First-principles data

Q: What does SevenNet-0 (machine-learned potential) give for CeCuSn [P6_3/mmc]?
A: The volume of the unit cell is 139.8 Å³ and the number of formula units Z is 2.

Task: estimate the r²SCAN+rVV10 result for Ga3Br5 [Pmmn].
Answer: volume of the unit cell 493.6 Å³, number of atoms in the cell 16 and volume per atom 30.85 Å³